[r2SCAN+rVV10 and r2SCAN] monoclinic PtGeSe3 in C2/m, No. 12: Froehlich coupling parameter of the electron polaron = 0.161, polaronic binding energy of a conduction electron = 4.2 meV, m*_pol (electron) = 0.38 m₀, Fröhlich α (holes) = 0.242, binding energy of the hole polaron = 6.4 meV, hole-polaron mass m_pol = 0.90 m₀
[r2SCAN] Al4As2O9 in Pbam: Froehlich coupling parameter of the electron polaron = 2.13, polaronic binding energy of a conduction electron = 189 meV, m*_pol (electron) = 1.2 m₀, Fröhlich α (holes) = 5.14, effective LO phonon energy ħω_LO = 86 meV
[r2SCAN] trigonal SrSiTeO6 in P312, No. 149: Froehlich coupling parameter of the electron polaron = 2.36, polaronic binding energy of a conduction electron = 155 meV, m*_pol (electron) = 0.89 m₀, effective LO phonon energy ħω_LO = 64 meV
[r2SCAN] Pb2TeO5 in C2/c: Froehlich coupling parameter of the electron polaron = 1.83, polaronic binding energy of a conduction electron = 89 meV, m*_pol (electron) = 0.67 m₀, Fröhlich α (holes) = 3.40, binding energy of the hole polaron = 173 meV, hole-polaron mass m_pol = 3.7 m₀
[r2SCAN] monoclinic UPb2CaO6 in P21/c, No. 14: Froehlich coupling parameter of the electron polaron = 12.4, effective LO phonon energy ħω_LO = 43 meV
[r2SCAN] monoclinic cuprous sulfate (Cu2SO4) in C2/c, No. 15: Froehlich coupling parameter of the electron polaron = 3.19, polaronic binding energy of a conduction electron = 109 meV, m*_pol (electron) = 1.6 m₀, Fröhlich α (holes) = 6.28, effective LO phonon energy ħω_LO = 33 meV
[r2SCAN+rVV10 and r2SCAN] orthorhombic Y2TeS2 in Immm, No. 71: Froehlich coupling parameter of the electron polaron = 1.31, polaronic binding energy of a conduction electron = 43 meV, m*_pol (electron) = 0.55 m₀, Fröhlich α (holes) = 1.32, binding energy of the hole polaron = 44 meV, hole-polaron mass m_pol = 0.54 m₀
[r2SCAN+rVV10 and r2SCAN] monoclinic antimony sulfide (Sb2S3) in P21/c, No. 14: Froehlich coupling parameter of the electron polaron = 1.04, polaronic binding energy of a conduction electron = 32 meV, m*_pol (electron) = 0.90 m₀, Fröhlich α (holes) = 1.14, binding energy of the hole polaron = 35 meV, hole-polaron mass m_pol = 1.1 m₀
[r2SCAN] tetragonal CuPS3 in P42/mnm, No. 136: Froehlich coupling parameter of the electron polaron = 1.20, polaronic binding energy of a conduction electron = 52 meV, Fröhlich α (holes) = 0.801, binding energy of the hole polaron = 33 meV, effective LO phonon energy ħω_LO = 40 meV
[r2SCAN+rVV10 and r2SCAN] monoclinic SnSrS2 in P21/c, No. 14: Froehlich coupling parameter of the electron polaron = 1.26, polaronic binding energy of a conduction electron = 40 meV, Fröhlich α (holes) = 0.927, binding energy of the hole polaron = 28 meV, hole-polaron mass m_pol = 0.36 m₀, effective LO phonon energy ħω_LO = 30 meV
[r2SCAN] hexagonal AlZnLa3S7 in P63, No. 173: Froehlich coupling parameter of the electron polaron = 2.37, polaronic binding energy of a conduction electron = 80 meV, m*_pol (electron) = 2.0 m₀, Fröhlich α (holes) = 2.25, binding energy of the hole polaron = 76 meV, hole-polaron mass m_pol = 1.8 m₀
[r2SCAN+rVV10 and r2SCAN] Cu2As4S3Cl2 in P21/m: Froehlich coupling parameter of the electron polaron = 1.18, polaronic binding energy of a conduction electron = 25 meV, m*_pol (electron) = 1.6 m₀, Fröhlich α (holes) = 2.12, binding energy of the hole polaron = 46 meV, hole-polaron mass m_pol = 6.4 m₀
[r2SCAN+rVV10 and r2SCAN] TeSe2 in P1: Froehlich coupling parameter of the electron polaron = 0.182, polaronic binding energy of a conduction electron = 2.7 meV, m*_pol (electron) = 0.18 m₀, effective LO phonon energy ħω_LO = 15 meV
[r2SCAN+rVV10 and r2SCAN] orthorhombic CdPrCsTe3 in Cmcm, No. 63: Froehlich coupling parameter of the electron polaron = 1.82, polaronic binding energy of a conduction electron = 31 meV, m*_pol (electron) = 0.82 m₀, Fröhlich α (holes) = 1.72, binding energy of the hole polaron = 29 meV, hole-polaron mass m_pol = 0.67 m₀
[r2SCAN+rVV10 and r2SCAN] orthorhombic calcium antimonide (Ca3Sb2) in Pnma, No. 62: Froehlich coupling parameter of the electron polaron = 1.68, polaronic binding energy of a conduction electron = 39 meV, Fröhlich α (holes) = 1.77, binding energy of the hole polaron = 43 meV, effective LO phonon energy ħω_LO = 23 meV
[r2SCAN+rVV10 and r2SCAN] monoclinic KAsSe2 in Cc, No. 9: Froehlich coupling parameter of the electron polaron = 1.63, polaronic binding energy of a conduction electron = 31 meV, m*_pol (electron) = 0.96 m₀, Fröhlich α (holes) = 2.84, binding energy of the hole polaron = 54 meV
[r2SCAN] monoclinic ZrCu2Se2S in C2/m, No. 12: Froehlich coupling parameter of the electron polaron = 0.686, polaronic binding energy of a conduction electron = 18 meV, m*_pol (electron) = 1.0 m₀, Fröhlich α (holes) = 0.563, binding energy of the hole polaron = 15 meV, hole-polaron mass m_pol = 0.64 m₀
[r2SCAN+rVV10 and r2SCAN] monoclinic InYS3 in P21/m, No. 11: Froehlich coupling parameter of the electron polaron = 2.43, polaronic binding energy of a conduction electron = 78 meV, effective LO phonon energy ħω_LO = 32 meV
[r2SCAN] monoclinic silver metaborate (AgBO2) in Cc, No. 9: Froehlich coupling parameter of the electron polaron = 2.73, polaronic binding energy of a conduction electron = 107 meV, m*_pol (electron) = 1.5 m₀, Fröhlich α (holes) = 3.21, binding energy of the hole polaron = 137 meV, hole-polaron mass m_pol = 2.9 m₀
[r2SCAN] monoclinic CdCu2SiSe2S2 in C2, No. 5: Froehlich coupling parameter of the electron polaron = 0.335, polaronic binding energy of a conduction electron = 9.3 meV, m*_pol (electron) = 0.17 m₀, Fröhlich α (holes) = 0.763, binding energy of the hole polaron = 21 meV, effective LO phonon energy ħω_LO = 28 meV
[r2SCAN+rVV10 and r2SCAN] tetragonal In5CuSe8 in P-42m, No. 111: Froehlich coupling parameter of the electron polaron = 0.334, polaronic binding energy of a conduction electron = 7.0 meV, m*_pol (electron) = 0.12 m₀, effective LO phonon energy ħω_LO = 21 meV
[r2SCAN] Ba2SnS3F2 in Pnma: Froehlich coupling parameter of the electron polaron = 3.03, polaronic binding energy of a conduction electron = 105 meV, effective LO phonon energy ħω_LO = 33 meV
[r2SCAN+rVV10 and r2SCAN] WMo2Se6 in P3m1: Froehlich coupling parameter of the electron polaron = 0.024, polaronic binding energy of a conduction electron = 0.87 meV, m*_pol (electron) = 0.64 m₀, Fröhlich α (holes) = 0.031, binding energy of the hole polaron = 1.1 meV, hole-polaron mass m_pol = 1.0 m₀
[r2SCAN] tetragonal ZnAg2SiO4 in I-4, No. 82: Froehlich coupling parameter of the electron polaron = 1.68, polaronic binding energy of a conduction electron = 70 meV, m*_pol (electron) = 0.45 m₀, Fröhlich α (holes) = 5.03, binding energy of the hole polaron = 219 meV, effective LO phonon energy ħω_LO = 41 meV
[r2SCAN] monoclinic BaPtP2O8 in C2/m, No. 12: Froehlich coupling parameter of the electron polaron = 4.85, polaronic binding energy of a conduction electron = 230 meV, effective LO phonon energy ħω_LO = 44 meV
[r2SCAN] wurtzite beryllia: Froehlich coupling parameter of the electron polaron = 1.51, polaronic binding energy of a conduction electron = 211 meV, m*_pol (electron) = 0.79 m₀, Fröhlich α (holes) = 2.80, binding energy of the hole polaron = 400 meV, hole-polaron mass m_pol = 4.0 m₀
[r2SCAN] rhombohedral LiSr3Be3B3O9F4 in R3m, No. 160: Froehlich coupling parameter of the electron polaron = 3.35, polaronic binding energy of a conduction electron = 198 meV, m*_pol (electron) = 1.2 m₀, Fröhlich α (holes) = 6.22, effective LO phonon energy ħω_LO = 56 meV
[r2SCAN+rVV10 and r2SCAN] monoclinic Al4P6S18 in C2, No. 5: Froehlich coupling parameter of the electron polaron = 0.969, polaronic binding energy of a conduction electron = 43 meV, m*_pol (electron) = 0.91 m₀, effective LO phonon energy ħω_LO = 43 meV
[r2SCAN] tetragonal Pt4Zr2HfSb4 in I-42m, No. 121: Froehlich coupling parameter of the electron polaron = 0.129, polaronic binding energy of a conduction electron = 2.9 meV, m*_pol (electron) = 0.30 m₀, effective LO phonon energy ħω_LO = 23 meV
[r2SCAN+rVV10 and r2SCAN] orthorhombic InBi3S6 in Cmc21, No. 36: Froehlich coupling parameter of the electron polaron = 1.65, polaronic binding energy of a conduction electron = 41 meV, m*_pol (electron) = 0.98 m₀, effective LO phonon energy ħω_LO = 24 meV
[r2SCAN+rVV10 and r2SCAN] orthorhombic Sn2ZnNa2S6 in Fdd2, No. 43: Froehlich coupling parameter of the electron polaron = 1.26, polaronic binding energy of a conduction electron = 36 meV, m*_pol (electron) = 0.38 m₀, Fröhlich α (holes) = 3.58, binding energy of the hole polaron = 105 meV, effective LO phonon energy ħω_LO = 28 meV
[r2SCAN+rVV10 and r2SCAN] orthorhombic bromine chloride (BrCl) in Cmcm, No. 63: Froehlich coupling parameter of the electron polaron = 7.08, Fröhlich α (holes) = 8.85, effective LO phonon energy ħω_LO = 17 meV